Simulation summary

1. orthorhombic Co₅Ag₃ (No. 25): PBEsol+DMFT largest screened d-shell local moment in the paramagnetic phase 1.706 μB, largest equal-time local magnetic moment of any d shell 1.886 μB
2. cubic ZrPdPtIn (No. 216): r²SCAN distance between the nearest platinum and indium atoms 2.85 angstrom, distance between the nearest zirconium and palladium atoms 2.85 angstrom